Cr2SmB6 (No. 71)
functional: r²SCAN
max. spin moment in a sphere (excl. 4f moments): 1.05 μB

FeTbGe2 (No. 11)
functional: r²SCAN
max. spin moment in a sphere (excl. 4f moments): 1.79 μB